Calculated properties

[DFT (r2SCAN)] monoclinic In6IrRh5 (space group P2/m, monoclinic): ρλ along the worst axis = 24.2 ×10⁻¹⁶ Ω m²